Q: What does r2SCAN give for LiGd2OsO6 (space group P21/c)?
A: The quadrupole coupling size (Gd) is 444 MHz and the highest NQR line (Gd) is 227 MHz.

Task: estimate the r2SCAN result for CaMgPd2In4 (space group #38).
Answer: quadrupole coupling size (Mg) 6.89 MHz and highest NQR line (Mg) 1.83 MHz

Task: estimate the r2SCAN result for MnGaAm3S7 (space group #173).
Answer: quadrupole coupling size (Ga) 1.95 MHz and highest NQR line (Ga) 0.977 MHz

Task: estimate the r2SCAN+rVV10 result for C5H18Cl3N5O3RuS (space group #4).
Answer: quadrupole coupling size (S) 16.6 MHz and highest NQR line (S) 8.32 MHz

Task: estimate the r2SCAN result for SrAuZn (space group #12).
Answer: quadrupole coupling size (Zn) 9.81 MHz and highest NQR line (Zn) 2.93 MHz

Task: estimate the r2SCAN+rVV10 result for Y6InAs2Te3 (space group C2/m).
Answer: quadrupole coupling size (As) 9.08 MHz and highest NQR line (As) 4.66 MHz

Q: What does r2SCAN+rVV10 give for ordered Hf0.5Ti0.5Se2 (space group #10)?
A: The quadrupole coupling size (Ti) is 10.2 MHz and the highest NQR line (Ti) is 2.18 MHz.

Task: estimate the r2SCAN result for Ca4GeAs (space group #123).
Answer: quadrupole coupling size (Ge) 4.90 MHz, highest NQR line (Ge) 0.817 MHz, field gradient Vzz (As) -0.53 ×10²¹ V/m², field gradient's asymmetry (As) 0.00, quadrupole coupling size (As) 4.02 MHz and highest NQR line (As) 2.01 MHz

Task: estimate the r2SCAN+rVV10 result for Rb5OIBr2 (space group Immm).
Answer: quadrupole coupling size (I) 60.4 MHz, highest NQR line (I) 17.8 MHz, field gradient Vzz (Br) -1.45 ×10²¹ V/m², field gradient's asymmetry (Br) 0.88, quadrupole coupling size (Br) 10.8 MHz and highest NQR line (Br) 6.05 MHz

Q: What does r2SCAN+rVV10 give for K2NaBiBr6 (space group #14)?
A: The quadrupole coupling size (Na) is 0.488 MHz, the highest NQR line (Na) is 0.261 MHz, the field gradient Vzz (Bi) is 2.95 ×10²¹ V/m², the field gradient's asymmetry (Bi) is 0.69, the quadrupole coupling size (Bi) is 30.1 MHz and the highest NQR line (Bi) is 4.83 MHz.

Q: What does r2SCAN give for TaNbAuC (space group #160)?
A: The quadrupole coupling size (Nb) is 21.1 MHz, the highest NQR line (Nb) is 3.51 MHz and the field gradient's asymmetry (C) is 0.00.

Q: What does r2SCAN give for Mg4InGa2 (space group #166)?
A: The quadrupole coupling size (Ga) is 4.53 MHz and the highest NQR line (Ga) is 2.26 MHz.